Q: What does r2SCAN+rVV10 give for As1 I1 Mg1 Sr1 (space group R-3m)?
A: The in-plane (ab) hole effective mass is 0.94 m₀ and the hole eff. mass (c direction) is 38 m₀.

Q: What does DFT-r2SCAN give for La2 Mg5 Sc1 (space group I4/mmm)?
A: The n(La 5d) per atom summed over filled states is 2.8, the lanthanum 5d band centre (filled states only, Fermi level at zero) is -1.09 eV, the n(La 4f) per atom summed over filled states is 0.1, the lanthanum 4f band centre (filled states only, Fermi level at zero) is -0.62 eV, the n(Sc 3d) per atom summed over filled states is 2.2 and the scandium 3d band centre (filled states only, Fermi level at zero) is -0.93 eV.

Q: What does r2SCAN+rVV10 give for P-3m1 Ge2Sb2Te5(0001) on R-3m Bi4Te3(10-14)?
A: The separation work is 0.33 J/m^2 and the minimum atom–atom distance between film and substrate is 3.19 Å.

Task: estimate the r2SCAN+rVV10 result for C<sub>2</sub>H<sub>8</sub>AgClN<sub>2</sub>O<sub>4</sub> (space group P2<sub>1</sub>/c).
Answer: m<sub>h</sub>* (∥ b) 2.5 m₀, m* of holes at 11° from the c-axis 3.8 m₀ and hole eff. mass (11° from bc-plane normal) 7.3 m₀

Task: estimate the DFT-HSE06 result for an interstitial H atom in amorphous La<sub>0.1818</sub>Si<sub>0.1818</sub>O<sub>0.6364</sub> (averaged over sites) (remark: this method missed its lab check; a learned potential made the glass; only 3 of 6 sites gave a value).
Answer: E<sub>t</sub> − E<sub>V</sub>, vertical transition 0 → +1 2.65 eV and E<sub>CBM</sub> − ε<sub>vert</sub>(0→+1) 3.35 eV

Task: estimate the r2SCAN+rVV10 result for Nb2 Te5 (space group P2/m).
Answer: formation enthalpy -0.4 eV per atom

Task: estimate the DFT-r2SCAN result for Nb1 Si1 Zr1 (space group I4/mmm).
Answer: shear modulus of elasticity 65.8 GPa, modulus of elasticity in tension 173 GPa, Poisson ratio (ν) 0.32, ρ 6.48 g/cm3, bulk modulus B 156 GPa and elastic anisotropy index Aᵁ 5.5

Q: What does PET-OMAD-S (machine-learned potential) give for In2Te (space group Cmcm) (+2% biaxial strain in the (100) plane) (remark: without LO-TO splitting)?
A: The highest Γ-point phonon frequency is 114 cm^-1.